First-principles data

crystal & symmetry & functional & result \\
\hline
SrCoGaO6 & P-31c, no. 163 & PBEsol & conventional cell volume (Z = 2) 230.5 Å³ \\
SrPdSn2Si & I4mm, no. 107 & r2SCAN & conventional cell volume (Z = 2) 234.8 Å³ \\
Cs2LiBiBr6 & Fm-3m, no. 225 & r2SCAN+rVV10 & conventional cell volume (Z = 4) 1356 Å³ \\
YAlO3 (yttrium orthoaluminate) & R32, no. 155 & MACE-MPA-0 (machine-learned potential) & conventional cell volume (hexagonal axes) 351.6 Å³; number of atoms in the cell 30 \\
Hf2TaNbC4 & I4/mmm, no. 139 & r2SCAN & conventional cell volume 188.3 Å³; number of formula units Z 2 \\
B1 gallium antimonide & - & PET-MAD-S 1.6 (machine-learned potential) & conventional cell volume 189.1 Å³; number of formula units Z 4 \\
InAlPAs & Cm, no. 8 & PBEsol+D3(BJ) & conventional cell volume 187.1 Å³; number of formula units Z 2; volume per atom 23.38 Å³ \\
LaIr2SnSb & P4/nmm, no. 129 & r2SCAN & conventional cell volume 216.9 Å³; number of atoms in the cell 10 \\
Ti2Rh & I4/mcm, no. 140 & PBE & conventional cell volume 199.1 Å³; number of formula units Z 4 \\
In(H2PO2)3 & R-3 & r2SCAN & conventional cell volume (hexagonal axes) 1099 Å³; number of atoms in the cell 96; volume per atom 11.45 Å³ \\
Rb2N3I & P4/mbm, no. 127 & r2SCAN & conventional cell volume 318.9 Å³; number of atoms in the cell 12; volume per atom 26.58 Å³ \\
Na2AgAsSe4 & I-4, no. 82 & rev-vdW-DF2 & conventional cell volume 419.3 Å³; number of formula units Z 2 \\